Q: What does DFT-LDA give for CCdN₂ (R-3m)?
A: The volume of the unit cell (hexagonal axes) is 151.1 Å³ and the number of formula units Z is 3.